Simulation summary

[DFT-r2SCAN] cubic ReO₃, -2% (111) biaxial strain: resistivity times mean free path, ρλ (along c) = 12.46 10⁻¹⁶ Ω m², energy relative to the unstrained cell = 10.79 meV/atom, mean in-plane stress, positive in tension = -6.637 GPa
[DFT-r2SCAN] hcp Re [P63/mmc], at 7.5 GPa: resistivity times mean free path, ρλ (along c) = 4.530 10⁻¹⁶ Ω m²
[DFT-PBEsol] rock-salt TiC, -1% axial strain in the [111] direction: resistivity times mean free path, ρλ (along c) = 21.05 10⁻¹⁶ Ω m², energy relative to the unstrained cell = 1.276 meV/atom, uniaxial stress, positive in tension = -4.171 GPa
[PW91] CuPt [P-6m2]: resistivity times mean free path, ρλ (along c) = 12.87 10⁻¹⁶ Ω m²
[DFT-PBEsol] Ag2In3 [P-3m1], on the lattice of Pd2In3: resistivity times mean free path, ρλ (along c) = 9.837 10⁻¹⁶ Ω m²
[DFT-PBEsol] NbSiAs [P4/nmm, #129], +2% (001) biaxial strain: resistivity times mean free path, ρλ (along c) = 43.73 10⁻¹⁶ Ω m², energy relative to the unstrained cell = 13.54 meV/atom, mean in-plane stress, positive in tension = 6.491 GPa
[DFT-PBEsol] Li₃In₂ [R-3m, #166]: resistivity times mean free path, ρλ (along c) = 21.81 10⁻¹⁶ Ω m²
[DFT-r2SCAN] MoSi2C3 [P3m1]: resistivity times mean free path, ρλ (along c) = 122.6 10⁻¹⁶ Ω m²
[RPBE] alpha-Ti [P63/mmc], at 3 GPa: resistivity times mean free path, ρλ (along c) = 10.21 10⁻¹⁶ Ω m²
[DFT-PBEsol] HfTaN2 [P-6m2]: resistivity times mean free path, ρλ (along c) = 7.914 10⁻¹⁶ Ω m²
[DFT-PBEsol] TiMoN [I4₁md, #109], in the TiMoC lattice: resistivity times mean free path, ρλ (along c) = 15.02 10⁻¹⁶ Ω m²
[WC] Ag [Fm-3m, #225], ε_biax = +1.5% in the (001) plane, all other strains zero: resistivity times mean free path, ρλ (along c) = 8.509 10⁻¹⁶ Ω m²
[PW91] α-Hf: resistivity times mean free path, ρλ (along c) = 11.72 10⁻¹⁶ Ω m²
[DFT-PBEsol] C15 TaV₂ [Fd-3m, #227], +1% (001) biaxial strain: resistivity times mean free path, ρλ (along c) = 7.763 10⁻¹⁶ Ω m², energy relative to the unstrained cell = 1.883 meV/atom, mean in-plane stress, positive in tension = 2.113 GPa
[DFT-PBEsol] Li₂F [P-3m1, #164], in the Ag₂F lattice: resistivity times mean free path, ρλ (along c) = 269.9 10⁻¹⁶ Ω m²
[DFT-r2SCAN] beta-MoB₂, +1% (0001) biaxial strain: resistivity times mean free path, ρλ (along c) = 7.035 10⁻¹⁶ Ω m², energy relative to the unstrained cell = 3.598 meV/atom, mean in-plane stress, positive in tension = 6.049 GPa
[DFT (LDA)] hexagonal WC, under an applied pressure of 5 GPa: resistivity times mean free path, ρλ (along c) = 26.42 10⁻¹⁶ Ω m²
[DFT-r2SCAN] Pd₂BC₂ [I4/mmm, #139]: resistivity times mean free path, ρλ (along c) = 17.05 10⁻¹⁶ Ω m²
[DFT (LDA)] ε-HfH₂, +1.6% (001) biaxial strain: resistivity times mean free path, ρλ (along c) = 18.18 10⁻¹⁶ Ω m², energy relative to the unstrained cell = 2.573 meV/atom, mean in-plane stress, positive in tension = 3.295 GPa
[DFT-PBEsol] LaPt₅ [P6/mmm, #191], in the LaZn₅ lattice: resistivity times mean free path, ρλ (along c) = 6.274 10⁻¹⁶ Ω m²
[DFT-r2SCAN] Sc₂BC₂ [I4/mmm, #139]: resistivity times mean free path, ρλ (along c) = 10.54 10⁻¹⁶ Ω m²
[DFT-PBEsol] LuPdGe [P63mc]: resistivity times mean free path, ρλ (along c) = 7.453 10⁻¹⁶ Ω m²
[DFT-r2SCAN] ReB2 [R-3m]: resistivity times mean free path, ρλ (along c) = 12.68 10⁻¹⁶ Ω m²
[DFT-PBEsol] Nb₂Zr₂CN [P4mm, #99], in the Nb₂W₂CN lattice: resistivity times mean free path, ρλ (along c) = 10.75 10⁻¹⁶ Ω m²
[PBE+D3] rock-salt LaSb, -3% (001) biaxial strain: resistivity times mean free path, ρλ (along c) = 85.99 10⁻¹⁶ Ω m²
[DFT-PBEsol] NbWGe₄ [P4/mmm, #123]: resistivity times mean free path, ρλ (along c) = 42.38 10⁻¹⁶ Ω m²
[DFT-PBE] AlB2-type TiB₂: resistivity times mean free path, ρλ (along c) = 27.86 10⁻¹⁶ Ω m²
[DFT-r2SCAN] LaAl2Ge2 [P-3m1], +2% uniaxial strain along [0001]: resistivity times mean free path, ρλ (along c) = 63.95 10⁻¹⁶ Ω m², energy relative to the unstrained cell = 2.536 meV/atom, uniaxial stress, positive in tension = 1.694 GPa
[DFT-r2SCAN] TiAl₂Ru₃ [P4/mmm, #123]: resistivity times mean free path, ρλ (along c) = 8.453 10⁻¹⁶ Ω m²
[DFT-PBEsol] CdCuP [P6₃/mmc, #194]: resistivity times mean free path, ρλ (along c) = 17.21 10⁻¹⁶ Ω m²
[DFT-PBEsol] LiZnSb [P4/nmm, #129]: resistivity times mean free path, ρλ (along c) = 250.3 10⁻¹⁶ Ω m²
[DFT-PBEsol] Pt₂Al₃ [P-3m1, #164], +1% axial strain in the [0001] direction: resistivity times mean free path, ρλ (along c) = 27.33 10⁻¹⁶ Ω m², energy relative to the unstrained cell = 1.234 meV/atom, uniaxial stress, positive in tension = 2.494 GPa